DFT results

Ni-Cu compound NiCu in Pnma, No. 62 / HSEsol / magnetic moment 0.89 μB per formula unit
barium tantalum niobium oxide (Ba$_2$TaNb$_4$O$_9$) in P4/mmm, No. 123 / r²SCAN / M$_{tot}$ per f.u. 0.00 μ_B